Simulation summary

Fd-3m HfMo2(110) on I-42d CuInS2(110) | r2SCAN+rVV10 | shortest interatomic distance across the interface 2.33 Å | interface dipole potential -0.69 eV
FeMnTaTi [P4mm] | r2SCAN + spin-orbit coupling | orbital contribution to the Ti magnetic moment with spins oriented along the c axis -0.002 μ_B | mL(Ta) with spins along the a direction -0.007 μ_B
barium orthotellurate [R-3], at T = 600 K | r2SCAN | a-axis lattice thermal conductivity 1.6 W/m-K | b-direction phonon thermal conductivity kph 1.6 W/m-K | c-axis phonon thermal conductivity kph 1.4 W/m-K
Fe3HfGe2 [P6_3/mmc] | r2SCAN | modulus of rigidity (G) 55.5 GPa | Young's modulus E 147 GPa | Poisson's ratio 0.32 | crystallographic density Dx 9.49 g cm⁻³ | bulk modulus −V(∂P/∂V) 136 GPa | universal anisotropy 1.2
Nb4V2Si5 [Ibam] | r2SCAN | bulk modulus K 204 GPa
AlGaTe3 [Cc] | r2SCAN + spin-orbit coupling (remark: The undoped crystal's own electrons and holes change the coefficient by 10 μV/K or more up to 10¹⁸ per cm³ at 900 K, and the second set's often at heavier doping and lower temperature too. Those values hang on the gap, and on giving electrons and holes the same relaxation time. r2SCAN usually makes a gap too narrow. HSE06 gives these bands a gap of 1.23 eV) | intrinsic carrier concentration ni at T = 600 K 7.7e+15 per cm³ | intrinsic carrier concentration ni at T = 900 K 2.9e+17 per cm³
RhScMgO4 [Imma] | r2SCAN | max. polar LO freq. 688 1/cm
Rb2AgInCl6 double perovskite [Fm-3m] | r2SCAN+rVV10 | mean Bader atomic volume of rubidium 29.5 Å³ | mean Bader atomic volume of silver 17.7 Å³ | mean Bader atomic volume of indium 13.4 Å³ | mean Bader atomic volume of chlorine 30.9 Å³
Yb2S3 [Pnma] | HSE06 | computed minimum direct band gap 1.21 eV
AlGaAg2O4 [P-3m1] | r2SCAN | mean Bader atomic volume of silver 17.1 Å³ | mean Bader atomic volume of gallium 6.8 Å³ | mean Bader atomic volume of aluminum 3.3 Å³ | mean Bader atomic volume of oxygen 11.9 Å³
TiZrHf2O8 [C2/m] | MS2 (remark: doubtful) | electron effective mass 1.09 m_e
Hf4N3 [I4/mmm] | r2SCAN | computed energy gap 0.00 eV